Calculated properties

With r²SCAN, we obtain for rhombohedral RbK2ScCl6 (R-3) a cell volume V (hexagonal axes) of 963.6 Å³ and a number of formula units Z of 3.

With r²SCAN+U, we obtain for rhombohedral Bi2NiGeO6 (R3) a cell volume V (hexagonal axes) of 360.3 Å³ and a number of atoms in the cell of 30.

Calculations on tetragonal RuPb2 (I4/mcm) with HSE yield a cell volume V (12 atoms) of 256.6 Å³.

Calculations on orthorhombic MnCoBi3 (Cmmm) with MACE-MPA-0 (machine-learned potential) yield a cell volume V of 489.1 Å³ and a number of atoms in the cell of 20.

With r²SCAN, we obtain for CoPd2F9 (P321) a cell volume V (Z = 1) of 159.5 Å³.

With HSE, we obtain for Au3NbS2Se2 (Cmm2) a cell volume V (Z = 2) of 434.2 Å³ and a volume per atom of 27.14 Å³.

Calculations on orthorhombic Sr2Ca5Al2 (Cmce) with r²SCAN yield a cell volume V (36 atoms) of 1458 Å³.

Calculations on LaLuS3 (P3m1) with PET-OMat-S (machine-learned potential) yield a cell volume V (Z = 1) of 122.9 Å³.